First-principles data

crystal	symmetry	system	method	remark	substitution energy [eV]
D022 TaPd3	I4/mmm	Ti_Pd (site 1 of 2), sublattice concentration 1/27	PBEsol	-	0.68
Zr2AuAl2	P4/mbm	Pt_Au, sublattice concentration 1/8	N12	doubtful: it includes the strain energy of another functional's geometry	-1.12